First-principles data

r²SCAN predicts that Na3Ca3AlP4 [P63mc] has an electron DOS mass m<sub>de</sub> of 0.46 m0, a N<sub>C</sub> (300 K) of 7.8e+18 per cm³, a splitting between the lowest and second-lowest conduction bands of 0.50 eV, a hole effective mass of 0.60 m0, a DOS effective mass m*<sub>DOS</sub> (holes) of 0.76 m0 and a hole effective density of states (Nv) at 300 K of 1.7e+19 per cm³.